At the HISS level, the (110) surface plane of Ga$_{2}$V$_{2}$O$_{7}$ (space group C2/m) (9.7 Å thick film) shows a surface IP of 5.69 eV.
According to r²SCAN+rVV10, the (101) surface of PdH2S4O14 (space group P21/c) (ending in O (out of SO3) over H, SO (out of SO3), half a plane of O, half a plane of O, O, half a plane of O, 2 O (out of SO3), S, H, Pd, S, SO2 (out of SO3) and 2 O, from the bulk band edges) has a surface IP of 7.49 eV.